{"compound": "V₂CoGa", "space_group": "P4/mmm", "method": "r2SCAN meta-GGA", "unit cell volume [Å³]": 50.92, "number of atoms in the cell": 4}
{"compound": "C20H28I2O4", "space_group": "P21/c", "method": "HSE06+D3(BJ)", "cell volume [Å³]": 1091, "number of atoms in the cell": 108, "volume per atom [Å³]": 10.10}
{"compound": "Pb₂SeTe", "space_group": "P4/nmm", "method": "PET-OMat-S (machine-learned potential)", "cell volume [Å³]": 262.4, "number of formula units Z": 2}
{"compound": "YNbSe2Te2", "space_group": "P-6m2", "method": "r2SCAN+D3(BJ)", "unit-cell volume [Å³]": 164.2, "number of formula units Z": 1, "volume per atom [Å³]": 27.37}
{"compound": "ZrTa2Ti3", "space_group": "P4/mmm", "method": "HSE06 hybrid DFT", "cell volume [Å³]": 112.3, "number of atoms in the cell": 6}
{"compound": "La₂N₂S", "space_group": "C2/m", "method": "r2SCAN meta-GGA", "unit cell volume (Z = 2) [Å³]": 190.9, "volume per atom [Å³]": 19.09}
{"compound": "Cu₄Al", "space_group": "I4/m", "method": "PET-OMat-S (machine-learned potential)", "unit-cell volume [Å³]": 122.4, "number of formula units Z": 2, "volume per atom [Å³]": 12.24}
{"compound": "MgCd₃S₂Se₂", "space_group": "Pm", "method": "SevenNet-0+D3(BJ) (machine-learned potential)", "unit cell volume [Å³]": 209.5, "number of atoms in the cell": 8, "volume per atom [Å³]": 26.18}
{"compound": "wurtzite CdS", "method": "r2SCAN meta-GGA", "cell volume [Å³]": 101.6, "number of formula units Z": 2}
{"compound": "NbCo₃Ni₂", "space_group": "P4/mmm", "method": "DFT (PBEsol)", "volume of the conventional unit cell (6 atoms) [Å³]": 69.26}
{"compound": "cubic perovskite KNiF₃", "method": "r2SCAN meta-GGA", "cell volume (5 atoms) [Å³]": 64.40}
{"compound": "TiAg2Au", "space_group": "Fmmm", "method": "DFT (PBEsol)", "remark": "doubtful: it relaxed to a cell whose proportions differ from the given one's by over 8%", "volume of the unit cell [Å³]": 262.4, "number of formula units Z": 4}